Computed values

At the PET-OMat-S (machine-learned potential) level, CaCrMnP2 (I-4m2) shows a unit cell volume (Z = 2) of 157.9 Å³.

According to rev-vdW-DF2, RbMnP (P4/nmm) (remark: doubtful: this method may have relaxed the cell to another structure than the given one) has a unit cell volume of 169.5 Å³ and a number of atoms in the cell of 6.

According to PBE, rock-salt ZrC (Fm$\bar{3}$m) has a unit cell volume of 104.7 Å³ and a number of atoms in the cell of 8.

At the revPBE level, YSc$_{2}$AlN$_{4}$ (I4/mmm) shows a unit cell volume (16 atoms) of 191.2 Å³.

At the r2SCAN level, ZrNb$_{2}$Ni$_{2}$B$_{4}$ (Immm) shows a unit cell volume (Z = 2) of 195.1 Å³.

At the LDA level, SiGe (P3m1) shows a unit cell volume (8 atoms) of 164.7 Å³ and a volume per atom of 20.59 Å³.

According to r2SCAN+rVV10, BaPdSc$_{2}$O$_{6}$ (Cmcm) has a unit cell volume of 568.8 Å³ and a number of atoms in the cell of 40.

At the LDA level, CsKTeSe (P3m1) shows a unit cell volume of 158.3 Å³ and a number of atoms in the cell of 4.

At the PBEsol level, Zn$_{8}$S$_{2}$Se$_{3}$Te$_{3}$ (Pm) shows a unit cell volume of 376.3 Å³, a number of formula units Z of 1 and a volume per atom of 23.52 Å³.

At the r2SCAN level, Rb$_{2}$Sr$_{2}$GeNb$_{2}$O$_{10}$ (I4mm) shows a unit cell volume of 481.1 Å³, a number of formula units Z of 2 and a volume per atom of 14.15 Å³.

According to r2SCAN, TaMnP (Pnma) has a unit cell volume (Z = 4) of 158.9 Å³ and a volume per atom of 13.24 Å³.

According to MACE-MPA-0 (machine-learned potential), ZrTi$_{2}$NbN$_{4}$ (R3m) has a unit cell volume (hexagonal axes, 24 atoms) of 253.8 Å³.

At the r2SCAN level, PuTa4O12 (I4/mmm) shows a unit cell volume (34 atoms) of 464.1 Å³.

According to r2SCAN+D3, cubic SnTe has a unit cell volume (8 atoms) of 253.3 Å³.

According to PBEsol, Ti$_{4}$Ru$_{3}$Cu (C2/m) has a unit cell volume of 450.4 Å³ and a number of formula units Z of 4.

According to r2SCAN, Ca$_{2}$IrPdN$_{2}$ (Pmmm) has a unit cell volume of 100.4 Å³ and a number of formula units Z of 1.